At the r²SCAN level, K2Nb2Si3O12 (#198) shows a magnetic moment of 0.00 μB per formula unit. At the PBE+U level, Gd4Co4Ge7 (gadolinium cobalt germanide) (#139) (remark: another spin order may be lower) shows a total magnetic moment per formula unit of 28.73 μB. At the r2SCAN+U level, MnSnVO6 (manganese tin vanadium oxide) (#13) (remark: the magnetic order is undecided) shows a magnetic moment of 4.00 μB/formula unit. According to HSE, LaYTe3 (Fddd) has a total moment μ_tot of 0.00 μB per formula unit.